Calculated properties

With BEEF-vdW, we obtain for Pt3TeSSe4 in Cm (remark: doubtful: it relaxed to a cell whose proportions differ from the given one's by over 8%) a unit cell volume of 443.2 Å³, a number of atoms in the cell of 18 and a volume per atom of 24.62 Å³.
Calculations on spinel Sn3N4 in Fd-3m with DFT-HSE06 yield a unit cell volume (Z = 8) of 728.6 Å³.
Calculations on cinnabar-type HgSe in P3221 with DFT-PBEsol yield a volume of the conventional unit cell of 152.5 Å³, a number of formula units Z of 3 and a volume per atom of 25.41 Å³.
With PET-MAD-S 1.6 (machine-learned potential), we obtain for Zr2TiN2 in C2/m, monoclinic a cell volume V of 270.8 Å³ and a number of atoms in the cell of 20.
With DFT-r2SCAN, we obtain for PdAuAgCu in P4mm, tetragonal a unit-cell volume of 61.21 Å³, a number of atoms in the cell of 4 and a volume per atom of 15.30 Å³.
With DFT (LDA), we obtain for Ti3Ag2Ga in P4/mmm, tetragonal a cell volume (Z = 1) of 92.23 Å³.
Calculations on Mg2LaY3 in P4/mmm, tetragonal with PET-OMat-S (machine-learned potential) yield a volume of the conventional unit cell (6 atoms) of 180.7 Å³ and a volume per atom of 30.12 Å³.
Calculations on NiAgIr3 in Cm, monoclinic with MACE-MPA-0 (machine-learned potential) yield a cell volume of 144.0 Å³ and a number of atoms in the cell of 10.
With r2SCAN+rVV10, we obtain for TlNF in P2_1/c, monoclinic a volume of the unit cell (12 atoms) of 257.2 Å³ and a volume per atom of 21.43 Å³.
Calculations on Cr2SiMoC4 in P3m1, trigonal with mBEEF yield a unit cell volume of 91.80 Å³, a number of atoms in the cell of 8 and a volume per atom of 11.48 Å³.
With r2SCAN+D3(BJ)-ATM, we obtain for BiGaSb2S6 in R3m, rhombohedral a unit cell volume (hexagonal axes, 30 atoms) of 702.8 Å³.
Calculations on NaMn4O8 in P1, triclinic with r2SCAN+U yield a cell volume (Z = 4) of 551.7 Å³.
With WC, we obtain for Cd4ZnTe5 in R3m a cell volume V (hexagonal axes) of 979.1 Å³ and a number of formula units Z of 3.
With r2SCAN+rVV10, we obtain for Ta2Ga5Al in I-4m2 a unit cell volume (16 atoms) of 247.5 Å³.
With DFT-r2SCAN, we obtain for B33 HfPt in Cmcm, orthorhombic a conventional cell volume of 149.3 Å³, a number of atoms in the cell of 8 and a volume per atom of 18.66 Å³.
With DFT-r2SCAN, we obtain for AgBeCdInPo4 in I-4, tetragonal a unit cell volume of 546.4 Å³ and a number of formula units Z of 2.
Calculations on ThCu2 in P6/mmm, hexagonal with DFT-r2SCAN yield a unit cell volume of 57.50 Å³ and a number of formula units Z of 1.
Calculations on ZnSiP2 in P-4m2, tetragonal with DFT-r2SCAN yield a unit cell volume of 75.48 Å³ and a number of formula units Z of 1.
Calculations on WMo2S4Se2 in P-6m2, hexagonal with rev-vdW-DF2 yield a conventional cell volume of 173.6 Å³ and a number of atoms in the cell of 9.
Calculations on Sr2MgCd2 in Immm, orthorhombic with DFT-PBEsol yield a volume of the conventional unit cell (Z = 2) of 311.0 Å³.
Calculations on NiSi2 in I4/mcm with DFT-r2SCAN yield a volume of the conventional unit cell of 146.1 Å³ and a number of atoms in the cell of 12.
Calculations on Pt4As7N in R3, rhombohedral with DFT-PBEsol yield a unit cell volume (hexagonal axes) of 608.7 Å³ and a number of atoms in the cell of 36.
Calculations on SrCuIn2Sn in I4mm, tetragonal with DFT-r2SCAN yield a unit cell volume of 250.6 Å³ and a number of atoms in the cell of 10.
With CHGNet 0.3.0 (machine-learned potential), we obtain for zinc-blende ZnS a volume of the unit cell of 161.7 Å³ and a number of atoms in the cell of 8.
Calculations on W2B3 in Cmcm, orthorhombic with DFT-PBEsol yield a volume of the unit cell of 186.2 Å³ and a number of atoms in the cell of 20.
With DFT-r2SCAN, we obtain for TlBaLaCuO5 in P4mm a unit-cell volume of 133.2 Å³ and a number of atoms in the cell of 9.
Calculations on Li3Mg2RuO6 in C2/m, monoclinic with DFT-r2SCAN yield a conventional cell volume of 218.9 Å³ and a number of atoms in the cell of 24.
Calculations on Na2SrSe2 in P-3m1, trigonal with PET-OMat-S (machine-learned potential) yield a volume of the conventional unit cell of 141.9 Å³ and a number of atoms in the cell of 5.
Calculations on AgNiPd3Sn in R3m, rhombohedral with DFT-r2SCAN yield a unit cell volume (hexagonal axes, 18 atoms) of 291.1 Å³ and a volume per atom of 16.17 Å³.
With DFT-r2SCAN, we obtain for Sc2NiPtSb2 in P-4m2, tetragonal a unit-cell volume (Z = 1) of 120.9 Å³.
With DFT-r2SCAN, we obtain for La3Ag4Ga2 in C2/m, monoclinic a cell volume V of 437.9 Å³, a number of formula units Z of 2 and a volume per atom of 24.33 Å³.
Calculations on BeZn3Se2Te2 in Pmm2, orthorhombic with DFT-PBEsol yield a unit cell volume (8 atoms) of 188.5 Å³.